crystal  space group  system  theory  remark  result
BaMgO<sub>5</sub>Y<sub>2</sub>  Immm  -  G0W0@r2SCAN  -  bandgap calculated with G0W0 5.10 eV
Ag<sub>2</sub>Bi<sub>3</sub>LiS<sub>6</sub>  C2/m  -  r2SCAN shifted to the HSE06 gap  -  refractive index at 589 nm for light polarized at 33° to a 4.09; index of refraction at 589 nm for light polarized 44° from the c-axis 4.51; real part of the refractive index for E ∥ b at 589 nm 4.71
Ga<sub>2</sub>HfNb  Amm2  -  r²SCAN  -  EFG tensor eigenvalue V<sub>zz</sub> for Hf 3.34 ×10²¹ V/m²; (V<sub>xx</sub> − V<sub>yy</sub>)/V<sub>zz</sub> at the Hf site 0.43; magnitude of the Hf quadrupole coupling constant 272 MHz; maximum hafnium nuclear quadrupole resonance (NQR) frequency 57.3 MHz; EFG tensor eigenvalue V<sub>zz</sub> for Nb -2.28 ×10²¹ V/m²; (V<sub>xx</sub> − V<sub>yy</sub>)/V<sub>zz</sub> at the Nb site 0.71
AcNa<sub>2</sub>NpO<sub>6</sub>  P2<sub>1</sub>/c  -  r2SCAN shifted to the HSE06 gap + SOC  -  calculated E<sub>onset</sub> − E<sub>g</sub> 0.13 eV; direct absorption edge (α = 10 μm⁻¹) 4.13 eV; coefficient of direct absorption for 589 nm light 0.00 per μm; ideal solar cell efficiency η (thickness L = 0.5 μm, direct absorption) 7.1 %
ZnHgPb2O6  R3  -  TM  -  calculated energy band gap 0.00 eV
S<sub>4</sub>VY  P-1  at 2 gigapascals  PET-OMat-S+D3(BJ) (machine-learned potential)  -  softest optical mode frequency at q = 0 (negative if unstable) 82.37 cm⁻¹
Cl<sub>8</sub>Cs<sub>6</sub>Ra  Fm-3m  -  r2SCAN + SOC  -  spin splitting of the valence band 0.00 meV; valence-band spin-splitting coefficient α 0.00 eV Å; conduction-band spin splitting 0.00 meV; spin-splitting strength α in the conduction band 0.00 eV Å
GaRu/amorphous HfO<sub>2</sub> gate stack  -  -  r2SCAN with HSE06 band edges  a learned potential made the glass; doubtful  Schottky barrier height for holes 3.90 eV
AsSe<sub>2</sub>Th<sub>3</sub>  C2/c  -  r2SCAN+rVV10  -  incompressibility 108 GPa
Y(10-10)/1L ZrS<sub>2</sub> junction  -  -  r2SCAN+rVV10 with HSE06 band edges  this method failed a lab check: a barrier's change between two contacts, against spectra  Schottky barrier height for electrons 0.493 eV; Schottky barrier height for holes 1.493 eV
dihafnium silicide (Hf<sub>2</sub>Si)  I4/mcm  -  r²SCAN  -  resistivity ρ<sub>a</sub> at room temperature 34 μΩ cm; resistivity parallel to c at room temperature 14 μΩ cm
F<sub>4</sub>NiSr(0 8 1) surface  Cmc2<sub>1</sub>  -  r2SCAN+U  -  E<sub>surf</sub> 0.64 J/m²